Computed values

tetragonal LaZrAs [P4/nmm] / optB88-vdW / cell volume V 150.8 Å³ / number of atoms in the cell 6
rhombohedral Ru4GeSi3 [R3] / vdW-DF-C09 / cell volume V (hexagonal axes) 322.4 Å³ / number of formula units Z 3
monoclinic InGaPAs [Pm] / DFT-PBE / cell volume V 201.1 Å³ / number of formula units Z 2
cubic MnCuAuZn [F-43m] / DFT-r2SCAN / cell volume V 232.3 Å³ / number of atoms in the cell 16
SnSiO4 [F-43m] / DFT-PBE / cell volume V 548.8 Å³ / number of formula units Z 4 / volume per atom 22.87 Å³
rhombohedral TlLuCl6 [R-3] / DFT-r2SCAN / cell volume V (hexagonal axes) 637.0 Å³ / number of atoms in the cell 24
cubic TaMn4Zn [F-43m] / DFT-r2SCAN / cell volume V 319.9 Å³ / number of atoms in the cell 24
rhombohedral Hf2Ru3Ni [R-3m] / DFT-PBEsol / cell volume V (hexagonal axes) 273.9 Å³ / number of formula units Z 3
tetragonal Ho3Ir2Cu4Si6 [I4/mmm] / DFT-r2SCAN / cell volume V 472.2 Å³ / number of atoms in the cell 30
SnGe7F32 [I-43m] / optB86b-vdW / cell volume V 1278 Å³ / number of atoms in the cell 80
Fe5BGe2 [I4/mcm] / PET-OMat-S (machine-learned potential) / cell volume V 361.3 Å³ / number of formula units Z 4
monoclinic ZrAg2In [P2/m] / DFT-PBEsol / cell volume V 78.22 Å³ / number of atoms in the cell 4
orthorhombic NiPdGe2 [Pmn2_1] / DFT-PBE / cell volume V (Z = 2) 121.7 Å³
trigonal Cd3I2 [P-3m1] / r2SCAN+rVV10 / cell volume V (5 atoms) 186.8 Å³
orthorhombic CaY3 [Pmm2] / DFT-r2SCAN / cell volume V (4 atoms) 139.5 Å³ / volume per atom 34.87 Å³
monoclinic Na2TlFeO4 [P2/m] / DFT-PBEsol / cell volume V 96.58 Å³ / number of atoms in the cell 8
BaNbCoAs2 [I-4m2] / DFT-r2SCAN / cell volume V 220.8 Å³ / number of atoms in the cell 10
orthorhombic ordered Cs2MgPbAs1.5P0.5 [Fmm2] / PET-MAD-S 1.6 (machine-learned potential) / cell volume V 1638 Å³ / number of atoms in the cell 48
rhombohedral CoFeScO4 [R3m] / r2SCAN+U / cell volume V (hexagonal axes) 241.7 Å³ / number of atoms in the cell 21 / volume per atom 11.51 Å³
B4 MgS / DFT-PBEsol / cell volume V 90.08 Å³ / number of atoms in the cell 4 / volume per atom 22.52 Å³
cubic Mo6RuAg [Pm-3] / r2SCAN+D3(BJ)-ATM / cell volume V 123.5 Å³ / number of formula units Z 1 / volume per atom 15.44 Å³
TlAlO2 [Pna21] / DFT-r2SCAN / cell volume V 241.8 Å³ / number of atoms in the cell 16 / volume per atom 15.11 Å³
trigonal Nb4Mo3Ru2 [P-3m1] / PET-OMat-S (machine-learned potential) / cell volume V (Z = 1) 147.9 Å³
tetragonal CuAl2SbO6 [I4_1/amd] / r2SCAN+rVV10 / cell volume V 876.0 Å³ / number of formula units Z 8 / volume per atom 10.95 Å³